First-principles data

With rVV10, we obtain for a 2D form of monoclinic InSiTe3 [C2/m] (1L) an energy of cleavage of 0.3 J/m^2.
Calculations on a sheet of RhBr3 [C2/m] (3 layers) with r2SCAN+D3(BJ) yield an energy of cleavage of 0.3 J/m^2.
Calculations on a sheet of Li2HfCl6 [R-3] (1 layer) with rVV10 yield an energy of cleavage of 0.2 J/m^2.
Calculations on a 2D form of monoclinic Sn2MnO2Cl2 [C2/m] (1L) with rVV10 (remark: not the ground state) yield an energy of cleavage of 0.4 J/m^2.
Calculations on a sheet of ZnPS3 [P-1] (2 layers) with PET-OMat-S+D3(BJ) (machine-learned potential) yield an energy of cleavage of 0.3 J/m^2.
With rev-vdW-DF2, we obtain for a 2D form of rhombohedral CuP2BiSe6 [R-3] (1L) an energy of cleavage of 0.3 J/m^2.
With r2SCAN+D3(BJ), we obtain for a sheet of OsOCl2 [Immm] (1 layer) an energy of cleavage of 0.3 J/m^2.
With r2SCAN+D3(BJ), we obtain for a 2D form of monoclinic Pt2ZrS2Se4 [Cm] (4 layers thick) an energy of cleavage of 0.4 J/m^2.
Calculations on a 2D form of monoclinic Ti2ZrSe6 [C2/m] (1L) with r2SCAN+D3(BJ) yield an energy of cleavage of 0.4 J/m^2.
Calculations on a 2D form of monoclinic Mo3W2S4Se6 [Cm] (1L) with PET-OMat-S+D3(BJ) (machine-learned potential) yield an energy of cleavage of 0.5 J/m^2.
With rVV10, we obtain for a 2D form of orthorhombic Hf2SSe3 [Pmn2_1] (2 layers thick) an energy of cleavage of 0.4 J/m^2.
Calculations on a sheet of MnGeSe4 [P2/m] (1 layer) with r2SCAN+rVV10 yield an energy of cleavage of 0.3 J/m^2.